Calculated properties

We ran r²SCAN + SOC on mobile electrons in InPt2Hf2Sb (space group I-42d) (remark: The undoped crystal's own electrons and holes change the coefficient by 10 μV/K or more up to 10¹⁸ per cm³ at 900 K, and the second set's often at heavier doping and lower temperature too. Those values hang on the gap, and on giving electrons and holes the same relaxation time. HSE06 gives these bands a gap of 1.10 eV) and found that its highest power factor over relaxation time (300 K) is 13 ×10¹⁰ W/(m K² s), its highest power factor over relaxation time (600 K) is 31 ×10¹⁰ W/(m K² s) and its highest power factor over relaxation time (900 K) is 51 ×10¹⁰ W/(m K² s).

When IrK2Br2Cl4 (space group I4/mmm) is calculated with r²SCAN+rVV10, the theoretical band gap with spin-orbit coupling is 0.00 eV.

When C5H9NS2 (space group P-1) is calculated with r²SCAN+rVV10, the distance to the next valence band is 0.12 eV.

We ran r²SCAN + SOC on AlVB4 (space group Immm) and found that its orbital moments (spins along c, V) is -0.005 μB.

We ran r²SCAN on the Pt3TiSi6 (11-20) surface (space group P3m1) (3.8 Å thick layer) and found that its mean distance to the nearest neighbour is 2.371 Å, its distance between the film's outermost nuclei is 2.449 Å and its shortest distance between two atoms is 2.325 Å.

We ran HSE on Ge3C (space group P-3m1) and found that its lowest optical phonon at the zone centre (negative if imaginary) is 39.74 cm⁻¹.

When beta-NaFeO2-type magnesium silicon nitride (+1.6% [001] uniaxial strain) is calculated with HSE, the longest distance from N to its first shell of neighbours is 1.754 Å and the mean transverse strain is -0.314 %.

When AuMgRbSe2 (space group Cmme) is calculated with r²SCAN+rVV10, the elastic constant (C44) is 13.7 GPa, the elastic constant (C55) is 11.0 GPa and the elastic constant (C66) is 3.5 GPa.